DFT results

| crystal | space group | method | result |
|---|---|---|---|
| La2MgIr2Al | Ibam, no. 72 | r2SCAN | bare Drude plasma energy 3.52 eV; unscreened plasma energy (minimum over polarisation directions) 2.05 eV; lowest plasmon energy ħω_pl 13.50 eV; plasmonic figure of merit −ε′/ε″ at 633 nm 0.19; αs (opaque sample) 41 %; T_lum (film thickness 10 nm) 28 % |
| CaRhPdP2 | I-4m2 | r2SCAN | bare Drude plasma energy 3.91 eV; unscreened plasma energy (minimum over polarisation directions) 2.93 eV; lowest plasmon energy ħω_pl 16.17 eV; plasmonic figure of merit −ε′/ε″ at 633 nm 0.13; αs (opaque sample) 49 %; T_lum (film thickness 10 nm) 40 % |
| Y6ZnIn5 | Cmmm | r2SCAN | bare Drude plasma energy 3.14 eV; unscreened plasma energy (minimum over polarisation directions) 2.88 eV; lowest plasmon energy ħω_pl 12.52 eV; plasmonic figure of merit −ε′/ε″ at 633 nm 0.14; αs (opaque sample) 41 %; T_lum (film thickness 10 nm) 19 % |
| scandium monoxide (ScO) | Fm-3m, no. 225 | r2SCAN | bare Drude plasma energy 7.74 eV; lowest plasmon energy ħω_pl 4.16 eV; width of the transparent region above the plasmon frequency 2.75 eV; plasmonic figure of merit −ε′/ε″ at 633 nm 6.4; αs (opaque sample) 9 %; T_lum (film thickness 10 nm) 67 % |
| Sr2Pd2Bi3 | Cmcm, no. 63 | r2SCAN+rVV10 | bare Drude plasma energy 2.72 eV; unscreened plasma energy (minimum over polarisation directions) 1.98 eV; lowest plasmon energy ħω_pl 12.22 eV; plasmonic figure of merit −ε′/ε″ at 633 nm 0.29; αs (opaque sample) 46 %; T_lum (film thickness 10 nm) 38 % |
| Hf5SnGe2 | I4/mcm | r2SCAN | bare Drude plasma energy 2.66 eV; unscreened plasma energy (minimum over polarisation directions) 2.10 eV; lowest plasmon energy ħω_pl 18.00 eV; αs (opaque sample) 49 %; T_lum (film thickness 10 nm) 29 %; hyperbolic bandwidth 0.00 eV |
| Pd8Cu2Ge | C2/m, no. 12 | r2SCAN | bare Drude plasma energy 3.60 eV; unscreened plasma energy (minimum over polarisation directions) 3.05 eV; plasmonic figure of merit −ε′/ε″ at 633 nm 0.51; αs (opaque sample) 33 %; T_lum (film thickness 10 nm) 24 %; hyperbolic bandwidth 0.00 eV |
| Pd5CuSb | P4/mmm | r2SCAN | bare Drude plasma energy 5.56 eV; unscreened plasma energy (minimum over polarisation directions) 5.20 eV; plasmonic figure of merit −ε′/ε″ at 633 nm 0.31; αs (opaque sample) 35 %; T_lum (film thickness 10 nm) 24 %; hyperbolic bandwidth 0.00 eV |
| BaAg5Sn2 | Immm, no. 71 | r2SCAN | bare Drude plasma energy 4.63 eV; unscreened plasma energy (minimum over polarisation directions) 4.08 eV; lowest plasmon energy ħω_pl 9.23 eV; plasmonic figure of merit −ε′/ε″ at 633 nm 0.36; αs (opaque sample) 39 %; T_lum (film thickness 10 nm) 34 % |
| Sr2Pd6AuSb | C2/m, no. 12 | r2SCAN | bare Drude plasma energy 3.20 eV; unscreened plasma energy (minimum over polarisation directions) 2.72 eV; lowest plasmon energy ħω_pl 8.84 eV; plasmonic figure of merit −ε′/ε″ at 633 nm 0.11; αs (opaque sample) 44 %; T_lum (film thickness 10 nm) 26 % |
| CaAu2GaAl | P4/nmm, no. 129 | r2SCAN | bare Drude plasma energy 5.38 eV; unscreened plasma energy (minimum over polarisation directions) 3.51 eV; lowest plasmon energy ħω_pl 8.29 eV; plasmonic figure of merit −ε′/ε″ at 633 nm 0.69; αs (opaque sample) 30 %; T_lum (film thickness 10 nm) 31 % |
| LaIrPH | P4/nmm | r2SCAN | bare Drude plasma energy 1.98 eV; unscreened plasma energy (minimum over polarisation directions) 1.66 eV; lowest plasmon energy ħω_pl 15.92 eV; αs (opaque sample) 54 %; T_lum (film thickness 10 nm) 29 %; hyperbolic bandwidth 0.00 eV |
| Mg2Cu3Ge | P6_3/mmc, no. 194 | r2SCAN | bare Drude plasma energy 5.30 eV; unscreened plasma energy (minimum over polarisation directions) 4.47 eV; lowest plasmon energy ħω_pl 15.12 eV; plasmonic figure of merit −ε′/ε″ at 633 nm 0.06; αs (opaque sample) 37 %; T_lum (film thickness 10 nm) 15 % |
| NbW4Mo | C2/m, no. 12 | r2SCAN | bare Drude plasma energy 6.96 eV; unscreened plasma energy (minimum over polarisation directions) 6.70 eV; lowest plasmon energy ħω_pl 15.29 eV; plasmonic figure of merit −ε′/ε″ at 633 nm 0.03; αs (opaque sample) 36 %; T_lum (film thickness 10 nm) 18 % |
| YPtCuSn2 | I-4m2, no. 119 | r2SCAN | bare Drude plasma energy 5.33 eV; unscreened plasma energy (minimum over polarisation directions) 4.75 eV; lowest plasmon energy ħω_pl 12.77 eV; plasmonic figure of merit −ε′/ε″ at 633 nm 0.05; αs (opaque sample) 44 %; T_lum (film thickness 10 nm) 31 % |
| YMgPdAu | F-43m, no. 216 | r2SCAN | bare Drude plasma energy 6.48 eV; lowest plasmon energy ħω_pl 11.51 eV; plasmonic figure of merit −ε′/ε″ at 633 nm 2.5; αs (opaque sample) 25 %; T_lum (film thickness 10 nm) 61 %; mean ε2 over 800–2500 nm (interband only, no Drude term) 27 |
| LaAu4Si2 | Cmmm, no. 65 | r2SCAN | bare Drude plasma energy 5.39 eV; unscreened plasma energy (minimum over polarisation directions) 5.22 eV; lowest plasmon energy ħω_pl 12.85 eV; plasmonic figure of merit −ε′/ε″ at 633 nm 0.14; αs (opaque sample) 39 %; T_lum (film thickness 10 nm) 28 % |
| Nb4MoRu | P4/mmm, no. 123 | r2SCAN | bare Drude plasma energy 5.77 eV; unscreened plasma energy (minimum over polarisation directions) 4.62 eV; lowest plasmon energy ħω_pl 10.78 eV; plasmonic figure of merit −ε′/ε″ at 633 nm 0.03; αs (opaque sample) 34 %; T_lum (film thickness 10 nm) 13 % |
| YPd6Au5 | Cmmm | r2SCAN | bare Drude plasma energy 4.44 eV; unscreened plasma energy (minimum over polarisation directions) 4.37 eV; plasmonic figure of merit −ε′/ε″ at 633 nm 0.09; αs (opaque sample) 40 %; T_lum (film thickness 10 nm) 25 %; hyperbolic bandwidth 0.00 eV |
| Ti6Ni2N | C2/m, no. 12 | r2SCAN | bare Drude plasma energy 2.66 eV; unscreened plasma energy (minimum over polarisation directions) 2.22 eV; lowest plasmon energy ħω_pl 15.34 eV; plasmonic figure of merit −ε′/ε″ at 633 nm 0.14; αs (opaque sample) 42 %; T_lum (film thickness 10 nm) 25 % |
| Hf2TiAu | P4/mmm | r2SCAN | bare Drude plasma energy 3.31 eV; unscreened plasma energy (minimum over polarisation directions) 2.76 eV; lowest plasmon energy ħω_pl 14.44 eV; plasmonic figure of merit −ε′/ε″ at 633 nm 0.34; αs (opaque sample) 39 %; T_lum (film thickness 10 nm) 20 % |
| Mn3Ge | Pm-3n, no. 223 | r2SCAN | bare Drude plasma energy 1.97 eV; lowest plasmon energy ħω_pl 18.12 eV; αs (opaque sample) 45 %; T_lum (film thickness 10 nm) 27 %; mean ε2 over 800–2500 nm (interband only, no Drude term) 43 |
| Cu2Sb-type manganese aluminum germanide | - | r2SCAN | bare Drude plasma energy 3.63 eV; lowest plasmon energy ħω_pl 18.27 eV; αs (opaque sample) 50 %; T_lum (film thickness 10 nm) 25 %; hyperbolic bandwidth 0.00 eV; mean ε2 over 800–2500 nm (interband only, no Drude term) 21 |
| La6AgAl | I4/mmm, no. 139 | r2SCAN | bare Drude plasma energy 2.95 eV; unscreened plasma energy (minimum over polarisation directions) 2.74 eV; lowest plasmon energy ħω_pl 10.96 eV; plasmonic figure of merit −ε′/ε″ at 633 nm 0.53; αs (opaque sample) 31 %; T_lum (film thickness 10 nm) 19 % |